DFT results

| Formula | Symmetry | Method | Result |
|---|---|---|---|
| intermetallic Pd₃Fe₂Co | Cm, #8 | MACE-MPA-0 (machine-learned potential) | unit cell volume (Z = 2) 166.3 Å³ |
| pyrite-type osmium ditelluride | - | r2SCAN+rVV10 | unit cell volume 264.8 Å³; number of formula units Z 4 |
| B33 HfPt | Cmcm, #63 | r2SCAN meta-GGA | unit cell volume 148.5 Å³; number of atoms in the cell 8 |
| nickel | Fm3̄m, #225 | DFT (PBE) | unit cell volume (4 atoms) 43.61 Å³; volume per atom 10.90 Å³ |
| ZnSc₂S₄ (zinc scandium sulfide) | Fd3̄m, #227 | r2SCAN+rVV10 | unit cell volume (Z = 8) 1143 Å³ |
| ZrNbTiGe₂ (zirconium niobium titanium germanide) | Cmmm, #65 | DFT (PBEsol) | unit cell volume (Z = 4) 339.1 Å³; volume per atom 16.96 Å³ |
| Nb₂PdSe₆ (niobium palladium selenide) | Cmc2₁, #36 | r2SCAN+rVV10 | unit cell volume 818.6 Å³; number of formula units Z 4 |
| Ti₃TaC₂ (titanium tantalum carbide) | R3̄m, #166 | MACE-MPA-0 (machine-learned potential) | unit cell volume (hexagonal axes) 479.7 Å³; number of atoms in the cell 36 |
| intermetallic AgAu₂In | F4̄3m, #216 | PBE+D3(BJ) | unit cell volume 289.8 Å³; number of formula units Z 4 |
| La₃Si₂ (lanthanum silicide) | P4/mbm, #127 | DFT (PBE) | unit cell volume 282.4 Å³; number of atoms in the cell 10; volume per atom 28.24 Å³ |
| intermetallic Mn₄Pd₃Ni | Fmmm, #69 | DFT (PBEsol) | unit cell volume 441.3 Å³; number of atoms in the cell 32 |
| C13H13NO3 | P-1 | r2SCAN+rVV10 | unit cell volume 526.8 Å³; number of formula units Z 2 |